| compound | symmetry | functional | remark | result |
|---|---|---|---|---|
| InS | R3m | PBE+D4 | - | volume of the conventional unit cell (hexagonal axes, 12 atoms) 312.9 Å³ |
| Ni3Ag | C2/m | PBEsol | doubtful: it relaxed to a cell whose proportions differ from the given one's by over 8% | volume of the conventional unit cell 96.54 Å³; number of formula units Z 2 |
| TiO2 | Pnma | Buckingham (force field) | doubtful: it relaxed to a cell whose proportions differ from the given one's by over 8% | volume of the conventional unit cell 206.4 Å³; number of formula units Z 4 |
| ZnTe | F-43m | r2SCAN | - | volume of the conventional unit cell 228.3 Å³; number of atoms in the cell 8; volume per atom 28.54 Å³ |